First-principles data

| compound | space group | system | theory | remark | result |
|---|---|---|---|---|---|
| MgInTiS$_4$ | Imma | - | HSE | - | computed band gap 1.64 eV |
| 4H-Ge | - | hydrogen in an interstitial position, Δμ at the growth limit of lowest defect ΔH$_f$ | r2SCAN with HSE06 band edges | - | defect formation energy at mid-gap 2.08 eV |
| brannerite-type ZnV$_2$O$_6$ | - | - | r²SCAN | - | B/G ratio 1.62; longitudinal wave velocity 5.03 km s⁻¹; transverse sound velocity 2.93 km s⁻¹; average sound velocity 3.25 km s⁻¹; Debye temp. 433 K; minimum lattice thermal conductivity 1.2 W/m·K |
| Sr3Pd4Sn4 | C2/m | - | r²SCAN | - | average volume per atom 25.9 Å3/atom |
| Ti$_3$AuC | Pm-3m | - | r²SCAN | - | volume-specific absorption cross-section σ$_{abs}$/V of a small sphere in H₂O (400–700 nm) 12 μm²/μm³; volume-specific absorption cross-section σ$_{abs}$/V of a small sphere in H₂O (700–1350 nm) 3.8 μm²/μm³ |
| a-SiC:H (46 at.% Si, 47 at.% C and 7 at.% H, 2.418 g/cm3) | - | - | r2SCAN+rVV10 | a learned potential made the glass; the glass is under strong stress | Cahill-Pohl lower limit to the thermal conductivity at room temperature 1.5 W/m·K; high-temperature minimum thermal conductivity (Cahill model) 2.2 W/m·K; longitudinal sound velocity v$_l$ 9.38 km s⁻¹; shear-wave velocity V$_S$ 6.07 km s⁻¹ |
| cerium silver antimonide CeAg3Sb2 | P-3m1 | - | PBEsol+SOC | - | maximum site-projected spin moment 0.806 μ_B; max. abs. orbital moment on a single atom 0.870 μ_B |
| PrCdGa | P-62m | - | r²SCAN | - | modulus of rigidity 43 GPa; Young's modulus of elasticity 106 GPa |
| Ni$_9$Be$_3$Si$_4$ | P4/mmm | - | a learned potential, on slabs that it relaxed and DFT didn't | - | weighted surface energy ⟨γ⟩ from the Wulff construction (slabs optimised with an ML potential, not with DFT) 2.09 J m⁻²; Wulff area fraction of the main facet family from slabs relaxed with a machine-learning potential but not with DFT 62 %; Wulff shape flatness (MLIP-relaxed slabs, no DFT relaxation) 1.04; elongation of the Wulff construction from slabs optimized with a machine learning interatomic potential but not with DFT 1; sphericity Ψ of the Wulff construction from slabs optimized with a machine-learned interatomic potential and not with DFT 0.93 |
| MnSc$_2$PuO$_8$ | Cmmm | - | r²SCAN | - | electron effective mass m$_n$* (density of states) 1.0 mₑ; CB effective density of states at room temperature 2.6e+19 cm^-3; separation between the lowest conduction band and the next one of the same spin 0.30 eV; energy of the opposite-spin conduction band minimum above the CBM 0.75 eV; hole effective mass m$_p$* 3.1 mₑ; valence band DOS mass 6.9 mₑ |
| C$_2$N$_2$O$_6$S$_2$ | C2/c | P = 6 GPa | r2SCAN+rVV10 | - | electron effective mass m* 2.66 mₑ |
| Ba2N2S | C2/c | - | r2SCAN+rVV10 | - | bulk modulus B$_0$ 48 GPa |
| Y2CTe | P63/mmc | - | r2SCAN+rVV10 | - | density ρ 5.91 g/cm^3; energy relative to competing phases -40 meV per atom; cohesive energy 5.83 eV per atom; total DOS at the Fermi energy 0.09 per eV per atom |
| YP$_5$ | P2$_1$/m | at 300 kelvin | r²SCAN | - | cutoff frequency for 50% of the phonon heat transport 70 cm^-1; cutoff frequency for 90% of the phonon heat transport 153 cm^-1 |
| Hf2Ti2Se5Te3 | Pm | - | r2SCAN+D3(BJ) | - | average volume per atom 25.9 Å3/atom |
| KNaVSe$_3$ | C2/c | - | r2SCAN + SOC | - | spin contribution to the magnetization 0.07 T |
| ilmenite-type LiAsO$_3$ | - | - | TM | - | formation energy -1.72 eV per atom |
| Ca$_3$MnN$_4$ | Pmn2$_1$ | - | r²SCAN | - | ⟨q$_{Bader}$⟩(Ca) 1.46 e; ⟨q$_{Bader}$⟩(Mn) 1.63 e; ⟨q$_{Bader}$⟩(N) -1.50 e |
| Cu$_3$NbSeTe$_3$ | R3m | - | HSE | - | formation energy -0.49 eV per atom |
| Pt$_3$CuZn | C2/c | - | r²SCAN | - | V$_{zz}$ at the Cu nucleus -1.94 ×10²¹ V/m²; EFG asymmetry parameter η at the Cu site 0.19; Cu NQCC (absolute value) 10.3 MHz; highest Cu NQR frequency 5.20 MHz; V$_{zz}$ at the Zn nucleus -2.72 ×10²¹ V/m²; EFG asymmetry parameter η at the Zn site 0.13 |
| Ti$_2$Fe$_2$IrPtAl$_2$ | P-4m2 | - | r²SCAN | - | stiffness coefficient c$_{11}$ 332 GPa; stiffness coefficient c$_{12}$ 91.6 GPa; stiffness coefficient c$_{13}$ 140 GPa; stiffness coefficient c$_{33}$ 268 GPa; stiffness coefficient c$_{44}$ 124 GPa; stiffness coefficient c$_{66}$ 87.7 GPa |
| TiPt$_2$Zn | I4/mmm | - | r²SCAN | - | plasma frequency 2.36 eV; r.m.s. Fermi speed 4.89 ×10⁵ m/s; product of resistivity and mean free path 45.2 ×10⁻¹⁶ Ω m²; smallest intraband plasma frequency 2.04 eV; largest principal value of ω$_p$ 2.91 eV; resistivity × MFP along the best axis 31.2 ×10⁻¹⁶ Ω m² |
| La$_8$In | C2/m | - | r²SCAN | - | bandwidth of hyperbolic dispersion 0.00 eV; average interband contribution to Im(ε) in the 800–2500 nm range 58 |
| orthorhombic SiSe2 | Ibam | P on Si's site | r2SCAN+rVV10 with HSE06 band edges | - | E(+1/0) - E$_{VBM}$ 1.28 eV; E$_{CBM}$ - E(+1/0) 1.34 eV; E(0/−1) - E$_{VBM}$ 1.60 eV; E$_{CBM}$ - E(0/−1) 1.02 eV |
| Lu$_3$Ru$_2$Cu | P4/mmm | - | r²SCAN | - | average volume per atom 18.5 Å3/atom |
| Nb$_3$Au(110) on top of AlSb(110) | - | - | r2SCAN+rVV10 | this method failed a lab check: work of separation | work of separation per unit area 2.72 J m⁻² |
| Sr$_3$Ta$_2$MoO$_9$ | P-3m1 | - | r2SCAN+U | - | stiffness coefficient c$_{11}$ 290 GPa; stiffness coefficient c$_{12}$ 113 GPa; stiffness coefficient c$_{13}$ 141 GPa; stiffness coefficient c$_{33}$ 270 GPa; stiffness coefficient c$_{44}$ 118 GPa; stiffness coefficient c$_{14}$ -37.6 GPa |
| Ti4N5 | I4/m | - | DFT-LDA | - | computed band gap 0.00 eV |
| Sc$_3$NiGa$_3$Sn$_2$ | P-62m | - | r²SCAN | - | 4p orbital population per Ga atom (occupied states) 2.4; Ga 4p-band center vs. E$_F$ (occupied states) -3.82 eV; 5s orbital population per Sn atom (occupied states) 1.3; Sn 5s-band center vs. E$_F$ (occupied states) -8.10 eV; 5p orbital population per Sn atom (occupied states) 3.1; Sn 5p-band center vs. E$_F$ (occupied states) -3.08 eV |
| CsBe$_2$(BO$_3$)F$_2$ | R32 | valence-band holes | HSE06 + SOC | - | Seebeck coefficient at 600 K and a carrier concentration of 1e+18 cm⁻³ 776 μV K⁻¹; Seebeck coefficient at 600 K and a carrier concentration of 1e+19 cm⁻³ 578 μV K⁻¹; Seebeck coefficient at 600 K and a carrier concentration of 1e+20 cm⁻³ 380 μV K⁻¹; Seebeck coefficient at 600 K and a carrier concentration of 1e+21 cm⁻³ 184 μV K⁻¹ |
| AgGaGeS4 | I-4 | - | r²SCAN | - | stiffness coefficient c$_{11}$ 59.4 GPa; stiffness coefficient c$_{12}$ 21.8 GPa; stiffness coefficient c$_{13}$ 36.5 GPa; stiffness coefficient c$_{33}$ 56.5 GPa; stiffness coefficient c$_{44}$ 27.2 GPa; stiffness coefficient c$_{66}$ 22.7 GPa |
| La$_2$Pd$_4$Zn$_3$Ga | P-4m2 | - | r²SCAN | - | ρλ product along the least favorable axis 29.2 ×10⁻¹⁶ Ω m² |